Simulation summary

DFT-r2SCAN gives HfW2Si6 (C2/m, no. 12) a volume of the unit cell of 257.5 Å³ and a number of atoms in the cell of 18.
PBE+U+D3(BJ)-ATM predicts that Ce3HfO8 (P4/mmm, no. 123) has a volume of the unit cell (12 atoms) of 153.5 Å³.
DFT-r2SCAN predicts that Fe3CoN4 (P-43m, no. 215) has a volume of the unit cell (Z = 1) of 74.56 Å³.
DFT-r2SCAN predicts that Ba3Zn11 (Immm, no. 71) has a volume of the unit cell (28 atoms) of 631.7 Å³.